Simulation summary

TaNbC2 (space group P4/mmm)
functional: PBEsol
unit cell volume: 43.93 Å³
number of formula units Z: 1

rock-salt HfN
functional: r2SCAN
volume of the unit cell (Z = 4): 92.24 Å³

RbK₄AuAs₂ (space group No. 166)
functional: r2SCAN
volume of the unit cell (hexagonal axes): 778.7 Å³
number of atoms in the cell: 24
volume per atom: 32.44 Å³

W₂Re (space group No. 139)
functional: r2SCAN
unit cell volume (6 atoms): 93.54 Å³

Co₄Al₂CAs (space group No. 99)
functional: r2SCAN
volume of the conventional unit cell: 92.16 Å³
number of atoms in the cell: 8
volume per atom: 11.52 Å³

Ce6CO5 (space group C2/m)
functional: r2SCAN
cell volume: 389.0 Å³
number of atoms in the cell: 24

trigonal Mg₃As₂
functional: r2SCAN
cell volume V: 105.9 Å³
number of formula units Z: 1

Pb2SnS2Te (space group P-3m1)
functional: PBEsol
cell volume (Z = 1): 163.5 Å³

Ti₄Ni₅Ag₃Al₄ (space group No. 215)
functional: HSE06
unit-cell volume: 224.0 Å³
number of formula units Z: 1

PbGaI₅ (space group No. 85)
functional: r2SCAN
unit cell volume: 627.3 Å³
number of formula units Z: 2
volume per atom: 44.81 Å³

LaB6 (space group Pm-3m)
functional: PBEsol
unit-cell volume (Z = 1): 70.54 Å³

GaAl₃AsSb₃ (space group No. 156)
functional: PBEsol
unit cell volume: 221.4 Å³
number of formula units Z: 1